[r²SCAN] Ni2GeSi (space group Pmc21): cell volume = 100.8 Å³, number of formula units Z = 2
[Stillinger-Weber (force field)] Cd3Te4Zn (space group P3m1): unit-cell volume = 259.5 Å³, number of formula units Z = 1
[HSE] CrIr2Ru4Ti (space group Cmmm): cell volume V = 215.2 Å³, number of atoms in the cell = 16, volume per atom = 13.45 Å³
[r2SCAN+U] BiNiO3 (space group P-1): volume of the conventional unit cell (Z = 4) = 236.6 Å³
[r²SCAN] CuIn3Mg3Rh2 (space group P-62m): volume of the conventional unit cell = 160.0 Å³, number of atoms in the cell = 9, volume per atom = 17.78 Å³
[LDA] Al3Ga5PSb7 (space group Pmm2): unit cell volume = 435.6 Å³, number of formula units Z = 1
[HSE] CuZrF6 (space group C2/m) (remark: doubtful): conventional cell volume (Z = 2) = 263.6 Å³
[PBE+D3(BJ)] ordered In0.25Ga0.75Se (space group P3m1): unit-cell volume (8 atoms) = 205.5 Å³, volume per atom = 25.69 Å³
[GGA-PBEsol] M'-yttrium tantalate: unit-cell volume = 145.1 Å³, number of atoms in the cell = 12, volume per atom = 12.09 Å³
[HSE] AsCo2GaNb2 (space group I-42d): unit cell volume = 358.0 Å³, number of atoms in the cell = 24, volume per atom = 14.92 Å³
[PET-OMat-S (machine-learned potential)] Ag2FeGeSe4 (space group Pmn2_1) (remark: not the ground state): volume of the unit cell (Z = 2) = 405.7 Å³
[r2SCAN+rVV10] C4Na3Pd2Rb (space group P3m1): cell volume = 204.1 Å³, number of formula units Z = 1, volume per atom = 20.41 Å³